Computed values

r²SCAN+rVV10 run on silver tetrathioarsenate (Pmn2₁, orthorhombic) finished: net moment = 0.00 μB/formula unit
DFT-r2SCAN run on Li₅V₂Fe₅O₁₂ (C2, monoclinic) (remark: another spin order may be lower) finished: total magnetic moment per formula unit = 8.93 μ_B
optB86b-vdW run on BaSb₂ (P2₁/m, monoclinic) finished: magnetic moment = 0.00 μB/formula unit
DFT-r2SCAN run on Ba₆CuSb₂ (P6̄2m, hexagonal) finished: total spin moment = 0.00 μB/formula unit
DFT-HSE06 run on CoHfO₃ (R3̄, rhombohedral) (remark: other calculations of this phase find no net moment) finished: magnetic moment = 3.0 μB per formula unit
r²SCAN+rVV10 run on TlHoTe₂ (R3̄m, rhombohedral) (remark: 4f moments left out) finished: total magnetic moment = 0.00 μB per formula unit
r²SCAN+rVV10 run on InSbSe3 (P321) finished: total spin moment = 0.00 μB per formula unit
DFT-r2SCAN run on MgHg₂ZnS₄ (P222₁, orthorhombic) finished: total magnetic moment = 0.00 μB/formula unit
DFT-HSE06 run on Gd₂Ti₂O₅Te₂ (I4/mmm, tetragonal) finished: magnetic moment = 0.00 μB per formula unit
DFT-r2SCAN run on Sr3Al2O6 (R-3c) finished: net moment = 0.00 μB/formula unit
DFT-r2SCAN run on Y2MnFeO6 (P21/c) finished: net magnetic moment = 4.0 μB/formula unit
r²SCAN+U run on BaNi(SO₄)₂ (C2/m, monoclinic) finished: magnetic moment = 0.00 μB/formula unit
r²SCAN+rVV10 run on Pt2Si (I4/mmm) finished: magnetic moment per formula unit = 0.00 μB
DFT-r2SCAN run on RbSnCl₂F (Cm, monoclinic) finished: magnetic moment = 0.00 μB per formula unit
DFT-HSE06 run on stranskiite (CuZn₂As₂O₈) (remark: other calculations of this phase find no net moment) finished: total magnetic moment per formula unit = 1.00 μ_B
DFT-HSE06 run on Ba₈Ti₃Nb₄O₂₄ (P3m1, trigonal) finished: magnetic moment = 0.00 μB/formula unit
DFT (LDA) run on FeCoNi₂ (P4mm, tetragonal) (remark: another spin order may be lower) finished: magnetic moment = 5.21 μB/formula unit
r²SCAN+U run on LuFe₄Hf₃O₁₂ (Pc, monoclinic) finished: total magnetic moment = 0.00 μB per formula unit
DFT-PBEsol run on Ce2Co2TiGeH2 (P4mm) finished: net magnetic moment = 0.44 μB per formula unit
r²SCAN+rVV10 run on Pt₁₈Te₁₇ (Cm, monoclinic) finished: total magnetic moment per formula unit = 0.00 μB
r²SCAN+rVV10 run on KSc₂PS₂ (R3̄m, rhombohedral) finished: net moment = 0.00 μB/formula unit
DFT-r2SCAN run on La₂Y₂Sn₂O (I4/mmm, tetragonal) finished: net moment = 1.74 μB/formula unit
r²SCAN+U run on Cu3NiO6 (P-3m1) (remark: the magnetic order is undecided) finished: magnetic moment = 1.0 μB/formula unit
DFT-r2SCAN run on Si₂P₄O₃F₂ (C2, monoclinic) finished: total spin moment = 0.00 μB/formula unit
r²SCAN+U run on MnPtHfO₆ (P4₂nm, tetragonal) finished: net moment = 0.00 μB/formula unit
DFT-r2SCAN run on La₃AmZr₄O₁₄ (R3̄m, rhombohedral) finished: total magnetic moment per formula unit = 6.00 μB
DFT-r2SCAN run on ZrNb₃O₆ (R3̄, rhombohedral) finished: total spin moment per formula unit = 0.00 μB
DFT-r2SCAN run on LiGaSi (P6̄m2, hexagonal) finished: magnetic moment per formula unit = 0.00 μB
DFT-r2SCAN run on MgPd2Sb (Fm-3m) finished: net moment per formula unit = 0.00 μB
DFT-r2SCAN run on Nb3P (I-4) finished: total spin moment = 0.00 μB/formula unit
r²SCAN+rVV10 run on InNb₃O₉ (P2₁, monoclinic) finished: magnetic moment per formula unit = 0.00 μB
DFT-r2SCAN run on Ba2GaVO6 (Fm-3m) finished: magnetic moment = 0.00 μB per formula unit